Calculated properties

Crystal; Space group; Functional; Remark; Highest optical phonon frequency at Γ [cm-1]
InAlSi; F-43m; PET-OMat-S (machine-learned potential); without LO-TO splitting; 161